GaInBa2O5 (space group Ima2, No. 46) was studied in rMS-RPBEl, where its volume of the conventional unit cell equals 584.5 Å³ and its number of atoms in the cell equals 36. Within MACE-MPA-0 (machine-learned potential), monoclinic hafnium oxide is found to have a unit cell volume of 141.0 Å³ and a number of atoms in the cell of 12. Within DFT (PBEsol), MnTi2CrZr2 (space group Cmcm, No. 63) is found to have a unit-cell volume of 387.0 Å³ and a number of formula units Z of 4. TaTiSiGe (space group Pmmn, No. 59) was studied in DFT (r2SCAN), where its unit cell volume equals 125.5 Å³, its number of atoms in the cell equals 8 and its volume per atom equals 15.69 Å³.